First-principles data

| formula | space group | theory | remark | result |
|---|---|---|---|---|
| Rb3LaPm2S6 | C2/m, No. 12 | r2SCAN+rVV10 | 4f levels left out | energy above hull 1 meV/atom; density 4.16 g/cm³ |
| K3Ra2AmO6 | C2/m, No. 12 | r²SCAN | - | energy above hull 0.0 meV/atom; cohesive energy 4.35 eV/atom; density 6.28 g/cm³; formation energy with spin-orbit coupling -2.330 eV/atom |
| Sr6La2Al5Ta3O24 | R-3m, No. 166 | r²SCAN | - | energy above hull 9 meV/atom; cohesive energy 6.64 eV/atom; density 6.69 g/cm³; formation energy with spin-orbit coupling -3.423 eV/atom |
| Rb2MgIBr3 | Immm, No. 71 | r2SCAN+rVV10 | - | energy above hull 66 meV/atom; cohesive energy 3.08 eV/atom; density 3.64 g/cm³; formation energy with spin-orbit coupling -1.736 eV/atom |
| KY(NH2)4 | C2/c, No. 15 | r²SCAN | - | energy above hull 0.0 meV/atom; cohesive energy 3.68 eV/atom; density 2.08 g/cm³ |
| Cm2S3 | Pnma, No. 62 | r²SCAN | - | energy above hull 0.0 meV/atom; cohesive energy 5.55 eV/atom; density 8.54 g/cm³; net moment 0.00 μB per formula unit; formation energy with spin-orbit coupling -2.242 eV/atom |
| TiTcCoGe | F-43m, No. 216 | r²SCAN | - | energy above hull 69 meV/atom; cohesive energy 5.34 eV/atom; density 8.78 g/cm³ |
| C12N2Br2F8 | P21/c | r2SCAN+rVV10 | - | energy above hull 355 meV/atom; cohesive energy 5.17 eV/atom; density 2.58 g/cm³ |